Simulation summary

Ni3InSnS2 (R-3m) was studied in phonons alone in PBEsol, at 300 K, where its electron λ_mfp(300 K) equals 6.3 nm.

Sc4SnCN2 (P3m1) was studied in phonons alone in PBEsol, at 300 K, where its electron λ_mfp(300 K) equals 13.8 nm.

TiMoB4 (P6/mmm) was studied in phonons alone in PBEsol, at 300 K, where its electron λ_mfp(300 K) equals 5.7 nm.

Within phonons alone in PBEsol, at 300 K, LuTc₄P₂ (Cmmm) is found to have an electron λ_mfp(300 K) of 8.2 nm.

Within phonons alone in PBEsol, at 300 K, Ca₂Pd₃Cd (R3̄m) is found to have an electron λ_mfp(300 K) of 18.8 nm.

Within phonons alone in r²SCAN, at 300 K, Sc₂Ni₂Sn (Immm) is found to have an electron λ_mfp(300 K) of 4.9 nm.

Ba₄AlGe₃ (Pmm2) was studied in phonons alone in PBEsol, at 300 K, where its electron λ_mfp(300 K) equals 3.3 nm.

Within phonons alone in PBEsol, at 300 K, AlB2-type LuB2 (P6/mmm) is found to have an electron λ_mfp(300 K) of 11.9 nm.